Calculated properties

Ir5Ni intermetallic (No. 123)
functional: SevenNet-0 (machine-learned potential)
unit cell volume (Z = 1): 83.67 Å³

WMn2 (Fd-3m)
functional: SevenNet-l3i5 (machine-learned potential)
unit cell volume (Z = 8): 297.7 Å³
volume per atom: 12.41 Å³

NaBaCdBi (F-43m)
functional: LAK
unit cell volume: 583.9 Å³
number of atoms in the cell: 16

Y2NBi (No. 129)
functional: r²SCAN+rVV10
unit cell volume (Z = 2): 185.1 Å³